Formula; Symmetry; Functional; Result
CsKPdO2; C2/m; DFT (LDA); conventional cell volume (20 atoms) 344.6 Å³
AlSeF; P-1; PET-MAD-S 1.6+D3(BJ) (machine-learned potential); "unit cell volume 113.7 Å³; number of formula units Z 2"
Ti3SiO8; Cmmm; MACE-MPA-0 (machine-learned potential); "volume of the conventional unit cell (Z = 2) 237.9 Å³; volume per atom 9.911 Å³"
Ca2CuCd2P3; P-6m2; r2SCAN+rVV10; "unit cell volume (16 atoms) 338.1 Å³; volume per atom 21.13 Å³"
fergusonite LaNbO4; -; r2SCAN+D4; cell volume V (24 atoms) 332.6 Å³
TiMn; Pm-3m; DFT-r2SCAN; cell volume (2 atoms) 27.78 Å³
Li4Ir3SnC; R3; DFT-r2SCAN; "cell volume V (hexagonal axes) 371.8 Å³; number of atoms in the cell 27"
ScCo2Cd; C2/m; PET-OMat-S (machine-learned potential); "volume of the unit cell 119.6 Å³; number of atoms in the cell 8"